Simulation summary

At the PBEsol level, Ni₂Co₃Y (#191) shows a volume of the unit cell (6 atoms) of 78.35 Å³.
According to LDA, rhombohedral graphite (carbon) has a conventional cell volume (hexagonal axes) of 51.00 Å³ and a number of atoms in the cell of 6.
At the PET-MAD-S 1.6 (machine-learned potential) level, Rb2Ag2HfSe4 (C222) shows a conventional cell volume (18 atoms) of 543.7 Å³ and a volume per atom of 30.21 Å³.
According to r2SCAN, Pt₅Sc₂NpLu₂ (#63) has a volume of the unit cell of 817.6 Å³ and a number of atoms in the cell of 40.